Simulation summary

r2SCAN+rVV10 gives CuHg2GaTe4 (P-42m) a total magnetic moment per formula unit of 0.00 μB.
r2SCAN predicts that Mg31PtC48 (Cm) has a total magnetic moment per formula unit of 0.00 μB.
r2SCAN predicts that Rb6NpO6 (R-3) has a total magnetic moment per formula unit of 1.00 μB.
revPBE predicts that half-Heusler MnNiSb has a total magnetic moment per formula unit of 4.00 μB.
HSEsol predicts that CsRbIrCl4Br2 (I-4m2) (remark: another spin order may be lower) has a total magnetic moment per formula unit of 1.00 μB.
r2SCAN predicts that Mn2Co3Si (Cmmm) has a total magnetic moment per formula unit of 9.28 μB.
r2SCAN+U gives Rb2MnCl4 (I4/mmm) a total magnetic moment per formula unit of 0.00 μB.
r2SCAN predicts that Al2TeS4 (I4/m) has a total magnetic moment per formula unit of 0.00 μB.
PBEsol predicts that NpSn3 (Pm-3m) has a total magnetic moment per formula unit of 0.00 μB.
r2SCAN predicts that Sc4MnRu (Pmmn) (remark: another spin order may be lower) has a total magnetic moment per formula unit of 3.80 μB.
WC gives Sr2MnFeO6 (P4/mmm) (remark: other calculations of this phase find no net moment) a total magnetic moment per formula unit of 6.5 μB.
PW91 predicts that Pt3Fe (P4/mmm) has a total magnetic moment per formula unit of 0.00 μB.